Computed values

When FeB (iron monoboride) (space group P-6m2) is calculated with MACE-MPA-0 (machine-learned potential), the cell volume V (Z = 1) is 16.59 Å³.
When Na3Os2Sb5 (space group P21/c) is calculated with r²SCAN, the cell volume V is 1044 Å³ and the number of atoms in the cell is 40.
We ran r²SCAN on BaSrHgGe (space group P-43m) and found that its cell volume V (16 atoms) is 513.4 Å³.
We ran r²SCAN on CsNi32Al22Te2 (space group P4/mmm) and found that its cell volume V (Z = 1) is 728.5 Å³.